1. RbUOCl4 (C2/m, monoclinic): r2SCAN+rVV10 electron density of states mass 13 m_e, effective density of conduction states at 300 K 1.2e+21 per cm³, distance to the next conduction band of its spin 0.07 eV, hole density of states mass 32 m_e, effective density of valence states at 300 K 4.6e+21 per cm³, distance to the next valence band of its spin 1.24 eV
2. Hf2V3Ge (P63/mmc, hexagonal): r2SCAN meta-GGA interband ε2 (3 eV) 17, interband ε2 (5 eV) 10
3. SnTaO3 (C2, monoclinic), carbon-for-oxygen substitution, Wyckoff site 4c, atomic coordinates 0.14, 0.03, 0.33: HSE06 hybrid DFT transition level above valence band (+2/+1) 0.06 eV, transition level below conduction band (+2/+1) 0.00 eV, transition level above valence band (+1/0) 0.06 eV, transition level below conduction band (+1/0) 0.00 eV
4. BaCa2MgSi2O8 (P-3, trigonal): r2SCAN meta-GGA band edge's slope at 300 K (valence edge at a fixed lattice) 0.74 meV/K, band edge's zero point shift (valence edge at a fixed lattice) 459 meV, band edge's shift at 300 K (valence edge at a fixed lattice) 592 meV